Simulation summary

Formula; Symmetry; Method; Result
tetragonal Y2Ga intermetallic; #139; AM05; "volume of the conventional unit cell 153.2 Å³; number of atoms in the cell 6"
Be(N3)Cl; P-6; r²SCAN+rVV10; "unit cell volume 233.4 Å³; number of formula units Z 3"
beta-Ga2O3; -; MACE-MPA-0 (machine-learned potential); cell volume (Z = 4) 218.6 Å³
(SCl3)(SO3Cl); P3; r²SCAN+D4; "volume of the unit cell (9 atoms) 229.8 Å³; volume per atom 25.53 Å³"
rhombohedral Tl4BSe3Cl; #160; r²SCAN; cell volume V (hexagonal axes, 27 atoms) 822.1 Å³
trigonal HfZrCN; #156; SevenNet-l3i5 (machine-learned potential); "conventional cell volume (Z = 1) 50.39 Å³; volume per atom 12.60 Å³"
hexagonal Mo3As2P; #190; LDA; "conventional cell volume 180.2 Å³; number of atoms in the cell 12"
tetragonal GeO2; #141; MACE-MPA-0 (machine-learned potential); "cell volume 130.1 Å³; number of formula units Z 4"
monoclinic Ta2PtPd4 intermetallic; #12; r²SCAN; unit-cell volume (Z = 2) 216.8 Å³
beta′-TiCu4; -; GGA-PBE; unit cell volume (Z = 2) 127.6 Å³
Hf4CN; I-4m2; GGA-PBEsol; unit cell volume (Z = 2) 188.6 Å³
rhombohedral AuSbTe2; #160; GGA-PBE; "conventional cell volume (hexagonal axes) 440.0 Å³; number of atoms in the cell 12; volume per atom 36.67 Å³"
tetragonal Hf4Zr5 intermetallic; #139; r²SCAN; unit cell volume (Z = 2) 413.5 Å³
trigonal Au2Se (gold selenide); #164; SevenNet-0 (machine-learned potential); volume of the unit cell (3 atoms) 62.44 Å³
monoclinic B23C18N23; #8; r²SCAN; volume of the unit cell (128 atoms) 1196 Å³
NaSr4SnSe4; P-4; r²SCAN; "volume of the unit cell 1235 Å³; number of atoms in the cell 40"